DFT results

Calculations on YBO₂Te in No. 36 (at 300 K) with r²SCAN yield a frequency ω at which the normalized cumulative κL of 100 nm grains reaches 50% of 77 cm^-1 and a frequency ω at which the normalized cumulative κL of 100 nm grains reaches 90% of 632 cm^-1. With r2SCAN+D4, we obtain for MgCd2O3 in Cc a calculated electronic band gap of 1.0 eV. Calculations on a (1 0 1) slab of BaZnAsF in No. 129 (top layer As, then ZnF, from the bulk band edges) with r²SCAN yield a VBM depth below vacuum of 4.2 eV. With r2SCAN with HSE06 band edges, we obtain for Te vacancy in Ba4Nb2TeO12 in R3m (in the growth that favours it most) a defect formation enthalpy with the Fermi energy at midgap of 3.85 eV. Calculations on NaSbI₄ in No. 12 with r2SCAN+rVV10 yield a Sb–I nearest-neighbor distance of 3.00 angstrom and a Na–I nearest-neighbor distance of 3.11 angstrom. With r²SCAN, we obtain for Nb₇Ni₆ in No. 166 a volume scaling exponent of the magnetic moment of 11.2 and a modulus of hydrostatic compression of 208 GPa. With r²SCAN, we obtain for Y₆C₂S in No. 12 an imaginary part of the dielectric constant due to interband transitions at 3 eV of 6.7 and an imaginary part of the dielectric constant due to interband transitions at 5 eV of 5.0. Calculations on Zn2SiO4 in I-42d with HSE yield a formation enthalpy of -2.2 eV/atom. Measurements on Zn2SiO4 (R-3) find a formation enthalpy of -1643.1 kJ/mol (298 K). Calculations on Ca₂MgIr₃Ga₄ in No. 115 with r²SCAN yield an imaginary part of the dielectric constant due to interband transitions at 3 eV of 10 and an imaginary part of the dielectric constant due to interband transitions at 5 eV of 4.5. With r2SCAN+rVV10, we obtain for C₈H₅BrO₃ in No. 14 an energy offset between the first and second valence bands of 0.00 eV. Calculations on YCoOs in No. 74 with r²SCAN yield a N(EF) including spin-orbit coupling of 0.48 per eV per atom and an E_coh with spin-orbit coupling of 5.76 eV/atom. With r²SCAN, we obtain for LiZr2(AsO4)3 in R-3c a conduction-band effective mass of 2.00 m_0. With r²SCAN, we obtain for Er₃Pd₂CuIn₃ in No. 189 a cell volume per atom of 21 Å³ per atom. With MACE-MPA-0 (machine-learned potential), we obtain for Ti₂V₂Si₂C in No. 8 a formation enthalpy of -0.5 eV/atom. With r2SCAN+SOC, we obtain for electrons in Bi₂ZnZrO₆ in No. 146 a thermoelectric power at 300 K and a carrier density of 1e+18 cm⁻³ of -560 uV/K, a thermoelectric power at 300 K and a carrier density of 1e+19 cm⁻³ of -363 uV/K, a thermoelectric power at 300 K and a carrier density of 1e+20 cm⁻³ of -177 uV/K and a thermoelectric power at 300 K and a carrier density of 1e+21 cm⁻³ of -50 uV/K. Calculations on Cs₂Cu₂ThTe₄ in No. 12 with r2SCAN+rVV10 yield an effective hole mass parallel to b of 0.30 m_0 and a mh* along a of 1.4 m_0. Calculations on Rb₂TlInCl₄ in No. 10 with HSE yield a calculated Eg^dir of 3.85 eV, a calculated E_gap with SO coupling of 3.63 eV and a calculated lowest direct bandgap including spin-orbit interaction of 3.75 eV. Calculations on Ho3GaO6 in Cmc21 with HSE (remark: 4f levels left out) yield a calculated electronic band gap of 5.3 eV. Calculations on TmMnO₃ in No. 62 with r2SCAN+U (remark: 4f levels left out) yield a calculated Eg^dir of 0.57 eV. Calculations on MgPtZn4 in F-43m with r²SCAN yield a lightness in the CIE L*a*b* color space of 81, a colour parameter a* of -1, a b* value of -4 and a chroma (C*ab) of 4. With OFR2, we obtain for a (0 0 1) slab of CaAgF₄ in No. 88 (10.1 Å film) a work function Φ of 6.0 eV. Calculations on HfSnS₂Te₂ in No. 156 with MS-B86bl yield a mean density of states in a window of roughly ±0.4 eV centred on EF of 0.290 states/eV per atom. Calculations on PbZrO₃ in No. 140 with r²SCAN yield a Zr–O nearest-neighbor distance of 2.10 angstrom and a Pb–O nearest-neighbor distance of 2.64 angstrom. With r2SCAN+rVV10 with HSE06 band edges, we obtain for a La dopant on a Ca site in Ca₂MgAs₂ in No. 36 (site 4a at 0 0.2 0.34, in the growth that favours it most) a defect formation enthalpy with the Fermi energy at midgap of 0.11 eV. Calculations on Au₃Zn₇ in No. 12 with r²SCAN yield a per-atom electron population of the occupied Au(5d) states of 9.8, an Au 5d-band center vs. EF (occupied states) of -5.50 eV, a per-atom electron population of the occupied Zn(3d) states of 10 and a Zn 3d-band center vs. EF (occupied states) of -8.05 eV. With r2SCAN+rVV10, we obtain for tetragonal LuVO₄(110)/orthorhombic CaSc₂O₄(001) a W_sep of 1.52 J/m², a minimum interfacial distance of 1.80 angstrom and an interface dipole (ID) of 1.40 eV. Calculations on ScMgZn₁₀ in No. 47 with r²SCAN yield a lightness in the CIE L*a*b* color space of 82, a colour parameter a* of 1, a b* value of -3 and a chroma (C*ab) of 3. Calculations on Sr₂EuReO₆ in No. 12 with r²SCAN yield an abs(m_spin) on Eu (SOC) of 6.24 μB, an abs(m_spin) on Re (SOC) of 0.70 μB and a total ms (with SOC) of 7.92 μB per formula unit. Calculations on C₁₃H₁₆O₂ in No. 2 with r2SCAN+rVV10 shifted to the HSE06 gap yield a long-wavelength refractive index of 1.69, a high-frequency dielectric constant ε∞ of 2.86, a refractive index at 589 nm of 1.72, a double refraction at long wavelengths of 0.181, a 589 nm birefringence of 0.200 and a V-number of 32. With GGA-PBEsol, we obtain for MgCdZnS₃ in No. 186 a Debye temperature (elastic) of 284.4 K. Calculations on Y₆C₃Se₂S in No. 12 with r²SCAN yield a cell volume per atom of 20 Å³ per atom. Calculations on MgNiSn3 in Cmmm with r²SCAN yield a Ni 3d projected DOS at the Fermi level (states/eV per Ni atom) of 0.37, a Sn 5s projected DOS at the Fermi level (states/eV per Sn atom) of 0.052 and a Sn 5p projected DOS at the Fermi level (states/eV per Sn atom) of 0.29.